DFT results

Crystal	Space group	Method	Result
Nb2CrB2	P4/mbm	r2SCAN	mean Bader charge (Nb) 1.19 e; mean Bader charge (Cr) 0.25 e; mean Bader charge (B) -1.31 e
monoclinic Ag4Rb2S3	C2/m	r2SCAN	elastic constant (C11) 50.3 GPa; elastic constant (C12) 26.7 GPa; elastic constant (C13) 25.4 GPa; elastic constant (C22) 70.1 GPa; elastic constant (C23) 23.3 GPa; elastic constant (C33) 57.9 GPa